TiRhPt (Imm2)
functional: PBEsol+DMFT
Sommerfeld coefficient γ: 7.680 mJ/(mol K²)

Ni5Ag (Cmmm)
functional: PBEsol+DMFT
Sommerfeld coefficient γ: 136.92 mJ/(mol K²)

NiAg3 (P4/nmm)
functional: PBEsol+DMFT
Sommerfeld coefficient γ: 9.968 mJ/(mol K²)

Mg2RuGa3 (R-3m)
functional: PBEsol+DMFT
Sommerfeld coefficient γ: 5.262 mJ/(mol K²)

Zr2Ir3Ni3 (Pmmm)
functional: PBEsol+DMFT
Sommerfeld coefficient γ: 21.984 mJ/(mol K²)

Al4NiZn3 (P4/mmm)
functional: PBEsol+DMFT
Sommerfeld coefficient γ: 7.296 mJ/(mol K²)

V2STe3 (P-3m1)
functional: PBEsol+DMFT
Sommerfeld coefficient γ: 41.616 mJ/(mol K²)

NbRu3Si4 (R3)
functional: PBEsol+DMFT
Sommerfeld coefficient γ: 11.816 mJ/(mol K²)

Sc3RhGa2 (P4/mmm), (110) facet, 9.3 Å thick
functional: PBEsol+DMFT
Sommerfeld coefficient γ: 8.346 mJ/(mol K²)

HfTiGe (I4/mmm)
functional: PBEsol+DMFT
Sommerfeld coefficient γ: 8.343 mJ/(mol K²)

RhPd3 (C2/m)
functional: PBEsol+DMFT
Sommerfeld coefficient γ: 24.912 mJ/(mol K²)

NbTiMoCo (P4mm)
functional: PBEsol+DMFT
Sommerfeld coefficient γ: 8.548 mJ/(mol K²)